Simulation summary

SnTeS4 [P2/m], +1.5% [100]/[010] shear strain | DD-PBE0 | calculated energy gap: 1.14 eV
HfSbTe [P4/nmm] | r²SCAN | cell volume per atom: 25.1 A^3/atom